Computed values

Task: estimate the r2SCAN result for Ruddlesden–Popper Li2SrTa2O7 (I4/mmm).
Answer: Pugh ratio (K/G) 1.40, longitudinal elastic wave velocity (vl) 5.91 km s⁻¹, transverse sound velocity 3.58 km s⁻¹, Debye velocity 3.95 km s⁻¹, Debye temperature TD 517 K and theoretical minimum κL 1.4 W/m-K

Q: What does r2SCAN give for Hf4SnC2Te (P-6m2) (remark: metallic, and in good metals electrons carry most of the heat)?
A: The Pugh ratio (K/G) is 1.49, the longitudinal elastic wave velocity (vl) is 4.88 km s⁻¹, the transverse sound velocity is 2.91 km s⁻¹, the Debye velocity is 3.22 km s⁻¹, the Debye temperature TD is 369 K and the theoretical minimum κL is 0.88 W/m-K.